ordered CsSr0.5Ca0.5F3 (No. 123)
functional: r²SCAN
mean atomic volume: 20.1 Å3/atom